First-principles data

| Crystal | Space group | Theory | Result |
|---|---|---|---|
| Ga3Al2As2Sb3 | R3m | PET-OMAD-S (machine-learned potential) | unit-cell volume (hexagonal axes) 785.0 Å³; number of formula units Z 3; volume per atom 26.17 Å³ |
| Y3Se | R-3m | r2SCAN+rVV10 | unit-cell volume (hexagonal axes) 356.6 Å³; number of atoms in the cell 12 |
| Rh3CuGa2 | P-3m1 | DFT-r2SCAN | unit-cell volume (6 atoms) 79.20 Å³ |
| wurtz-stannite Cu2HgSiSe4 | - | DFT-r2SCAN | unit-cell volume (16 atoms) 360.5 Å³ |
| HgSbSe | R-3m | r2SCAN+D4 | unit-cell volume (hexagonal axes, 18 atoms) 539.3 Å³ |
| CoNi3P12 | R-3 | DFT-r2SCAN | unit-cell volume (hexagonal axes) 703.2 Å³; number of formula units Z 3 |
| ErFe4Si2 | Pnnm | DFT-PBE | unit-cell volume 374.9 Å³; number of formula units Z 4 |
| CrFe14Co | Cmmm | DFT-r2SCAN | unit-cell volume (Z = 2) 373.4 Å³ |